Calculated properties

Formula; Space group; Case; Theory; Longest Y bond length in the first coordination shell [Å]; (001) out-of-plane strain [%]
monoclinic BS3Y; C2/m; +0.75% biaxial strain in the (001) plane; hybrid DFT (HSE06); 3.029; -0.727